DFT results

compound; symmetry; method; result; measured
HfTi2N3; I4/mmm; PET-OMAD-S (machine-learned potential); "elastic stiffness constant C44 113.4 GPa; νH 0.244; longitudinal sound speed in the polycrystalline material 7.242 km s⁻¹; vt (polycrystal) 4.216 km s⁻¹; θD from elastic constants 643.9 K"; -
boric oxide (B2O3); I-42d; DFT (r2SCAN); "crystallographic density Dx 0.44 g/cm³; signed distance to the hull of all other phases (positive above) 36 meV/atom; atomization energy per atom 6.69 eV atom⁻¹"; "B2O3 (amorphous): density 1812 kg/m³ (298 K); B2O3 (phase not stated): cohesive energy 3145.7 kJ/mol, or 6.5206 eV per atom (298.15 K, enthalpy of atomisation at 298 K)"